DFT results

Q: What does r²SCAN shifted to the HSE06 gap give for Ba₃Sc₂NpO₉ (P3̄m1)?
A: The long-wavelength refractive index is 2.07, the ion-clamped dielectric constant is 4.27, the index of refraction at 589 nm is 2.12, the optical birefringence (λ → ∞) is 0.000, the birefringence (λ = 589 nm) is 0.001 and the Abbe number (νd) is 27.

Q: What does r²SCAN+rVV10 shifted to the HSE06 gap give for Tl₄Pm₃HoS₈ (R3̄m)?
A: The long-wavelength refractive index is 2.59, the ion-clamped dielectric constant is 6.69, the index of refraction at 589 nm is 2.77, the optical birefringence (λ → ∞) is 0.049, the birefringence (λ = 589 nm) is 0.064 and the direct optical absorption onset E_onset at 1 μm⁻¹ is 3.03 eV.

Task: estimate the r²SCAN+rVV10 shifted to the HSE06 gap result for SrGaBrCl₂ (P2₁/m).
Answer: long-wavelength refractive index 1.82, ion-clamped dielectric constant 3.31, index of refraction at 589 nm 1.87, optical birefringence (λ → ∞) 0.026, birefringence (λ = 589 nm) 0.031 and Abbe number (νd) 23

Task: estimate the r²SCAN+rVV10 shifted to the HSE06 gap result for C₁₀H₄Cl₂N₂S (P1̄).
Answer: long-wavelength refractive index 2.17, ion-clamped dielectric constant 4.71, index of refraction at 589 nm 2.70, optical birefringence (λ → ∞) 1.041, birefringence (λ = 589 nm) 2.081 and direct optical absorption onset E_onset at 1 μm⁻¹ 2.18 eV

Q: What does r²SCAN+U shifted to the HSE06 gap give for Mn₂₃FeO₃₂ (P1̄)?
A: The long-wavelength refractive index is 2.18, the ion-clamped dielectric constant is 4.74, the index of refraction at 589 nm is 2.30, the optical birefringence (λ → ∞) is 0.325, the birefringence (λ = 589 nm) is 0.373 and the direct optical absorption onset E_onset at 1 μm⁻¹ is 2.65 eV.

Task: estimate the r²SCAN+rVV10 shifted to the HSE06 gap result for Ba₈RhAs₃Cl₄ (R3̄m).
Answer: long-wavelength refractive index 2.55, ion-clamped dielectric constant 6.48, index of refraction at 589 nm 3.64, optical birefringence (λ → ∞) 0.083, birefringence (λ = 589 nm) 0.555 and direct optical absorption onset E_onset at 1 μm⁻¹ 2.02 eV

Q: What does r²SCAN+rVV10 shifted to the HSE06 gap give for SrAgPaS₄ (Imma)?
A: The long-wavelength refractive index is 2.58, the ion-clamped dielectric constant is 6.65, the index of refraction at 589 nm is 3.14, the optical birefringence (λ → ∞) is 0.197, the birefringence (λ = 589 nm) is 0.566 and the direct optical absorption onset E_onset at 1 μm⁻¹ is 2.01 eV.

Task: estimate the r²SCAN shifted to the HSE06 gap result for Li2NpTiS4 (P2/m).
Answer: long-wavelength refractive index 4.16, ion-clamped dielectric constant 17.3, index of refraction at 589 nm 2.14, optical birefringence (λ → ∞) 2.766, birefringence (λ = 589 nm) 0.693 and direct optical absorption onset E_onset at 1 μm⁻¹ 0.46 eV

Q: What does r²SCAN+rVV10 shifted to the HSE06 gap give for C₁₁H₁₂O₂ (P1̄)?
A: The long-wavelength refractive index is 1.76, the ion-clamped dielectric constant is 3.09, the index of refraction at 589 nm is 1.80, the optical birefringence (λ → ∞) is 0.326, the birefringence (λ = 589 nm) is 0.375 and the Abbe number (νd) is 22.

Task: estimate the r²SCAN+rVV10 shifted to the HSE06 gap result for C₁₄H₁₀Br₂CuN₄ (P2₁/c).
Answer: long-wavelength refractive index 1.95, ion-clamped dielectric constant 3.80, index of refraction at 589 nm 2.03, optical birefringence (λ → ∞) 0.320, birefringence (λ = 589 nm) 0.359 and Abbe number (νd) 13

Q: What does r²SCAN shifted to the HSE06 gap give for Rb₂AgGdF₆ (Fm3̄m)?
A: The long-wavelength refractive index is 1.49, the ion-clamped dielectric constant is 2.22, the index of refraction at 589 nm is 1.50, the Abbe number (νd) is 71, the direct optical absorption onset E_onset at 1 μm⁻¹ is 5.84 eV and the computed onset–gap separation (E_onset − E_gap) is 1.32 eV.

Q: What does r²SCAN+rVV10 shifted to the HSE06 gap give for H₂TeCl₆ (C2/c)?
A: The long-wavelength refractive index is 1.96, the ion-clamped dielectric constant is 3.86, the index of refraction at 589 nm is 2.05, the optical birefringence (λ → ∞) is 0.109, the birefringence (λ = 589 nm) is 0.132 and the Abbe number (νd) is 14.

Q: What does r²SCAN shifted to the HSE06 gap give for lanthanum(III) phosphate (I4₁/a)?
A: The long-wavelength refractive index is 1.78, the ion-clamped dielectric constant is 3.18, the index of refraction at 589 nm is 1.80, the optical birefringence (λ → ∞) is 0.003, the birefringence (λ = 589 nm) is 0.003 and the Abbe number (νd) is 69.
As measured, LaPO4 (monazite, P21/c) has a refractive index of 1.84 (at 589 nm, greatest principal value).

Task: estimate the r²SCAN shifted to the HSE06 gap result for Ba2B5O9Cl (Pnn2).
Answer: long-wavelength refractive index 1.64, ion-clamped dielectric constant 2.70, index of refraction at 589 nm 1.66, optical birefringence (λ → ∞) 0.007, birefringence (λ = 589 nm) 0.007 and Abbe number (νd) 72

Task: estimate the r²SCAN+rVV10 shifted to the HSE06 gap result for PdIBr (P2₁/c).
Answer: long-wavelength refractive index 3.22, ion-clamped dielectric constant 10.4, index of refraction at 589 nm 3.85, optical birefringence (λ → ∞) 0.553, birefringence (λ = 589 nm) 0.775 and direct optical absorption onset E_onset at 1 μm⁻¹ 1.63 eV

Task: estimate the r²SCAN+rVV10 shifted to the HSE06 gap result for C₁₁H₁₀N₂O₅ (P1̄).
Answer: long-wavelength refractive index 1.75, ion-clamped dielectric constant 3.06, index of refraction at 589 nm 1.80, optical birefringence (λ → ∞) 0.286, birefringence (λ = 589 nm) 0.334 and Abbe number (νd) 20